Simulation summary

Q: What does DFT-r2SCAN give for Nb2VS4 [C2/m]?
A: The largest spin moment within a sphere is 1.94 μB.

Task: estimate the DFT-r2SCAN result for Y4CoInGe4 [C2/m].
Answer: largest spin moment within a sphere 1.10 μB

Task: estimate the r2SCAN+rVV10 result for ordered ScI1.5Cl0.5 [C2/m].
Answer: largest spin moment within a sphere 0.57 μB

Task: estimate the r2SCAN+U result for Pu4PI5 [C2/m].
Answer: largest spin moment within a sphere 5.35 μB

Task: estimate the DFT-r2SCAN result for MoMn5 [F-43m].
Answer: largest spin moment within a sphere 3.71 μB

Q: What does r2SCAN+U give for BaFe2O4 [P6322]?
A: The largest spin moment within a sphere is 3.63 μB, the mean spin splitting in the top 1 eV of filled states is 0.007 eV, the mean spin splitting in the bottom 1 eV of empty states is 0.004 eV and the best other order less best altermagnet is 60 meV per magnetic atom.
As measured, BaFe2O4 (Cmc21) has an ordered moment of 4.58 μB (for Fe).

Task: estimate the DFT-r2SCAN result for Ni2Rh2Ir [R-3m].
Answer: largest spin moment within a sphere 0.92 μB

Q: What does r2SCAN+U give for Sr2ZrVO6 [P-1]?
A: The largest spin moment within a sphere is 0.77 μB.

Task: estimate the DFT-r2SCAN result for FePt14Ga [Amm2].
Answer: largest spin moment within a sphere 3.51 μB

Task: estimate the DFT-r2SCAN result for NbMn4Al [F-43m].
Answer: largest spin moment within a sphere 2.33 μB and best other order less best altermagnet -52 meV per magnetic atom

Q: What does DFT-r2SCAN give for CrCo2Pt9 [P4/mmm]?
A: The largest spin moment within a sphere is 3.18 μB.

Task: estimate the r2SCAN+rVV10 result for K4La3US8 [R-3m].
Answer: largest spin moment within a sphere 2.55 μB